{"compound": "CaMg₅AlGa", "space_group": "C2/c", "method": "PBEsol", "cell volume [Å³]": 740.4, "number of formula units Z": 4}
{"compound": "Zr2CSi", "space_group": "Pmc21", "method": "PBEsol", "unit-cell volume (8 atoms) [Å³]": 114.6}
{"compound": "ZrPtAg", "space_group": "I4mm", "method": "LDA", "unit cell volume (6 atoms) [Å³]": 103.6}
{"compound": "InSiSe3", "space_group": "P-31m", "method": "r2SCAN", "unit cell volume (Z = 2) [Å³]": 262.4}
{"compound": "YAu2Ga", "space_group": "R-3m", "method": "r2SCAN", "volume of the unit cell (hexagonal axes) [Å³]": 241.1, "number of atoms in the cell": 12}
{"compound": "Hg₂CdTe₃", "space_group": "Cc", "method": "r2SCAN", "unit-cell volume (24 atoms) [Å³]": 850.1}
{"compound": "cubic diamond (C)", "method": "r2SCAN+D3", "volume of the unit cell [Å³]": 44.88, "number of atoms in the cell": 8}
{"compound": "reidite (ZrSiO₄)", "method": "MACE-MPA-0 (machine-learned potential)", "conventional cell volume [Å³]": 246.2, "number of formula units Z": 4, "volume per atom [Å³]": 10.26}